Simulation summary

With r²SCAN, we obtain for Ga3AlBN5 [R3m, no. 160] a cell volume V (hexagonal axes) of 304.2 Å³, a number of atoms in the cell of 30 and a volume per atom of 10.14 Å³.
Calculations on C26H34Br4Ru2 [P-1, no. 2] with r²SCAN+rVV10 yield a cell volume of 658.7 Å³ and a number of atoms in the cell of 66.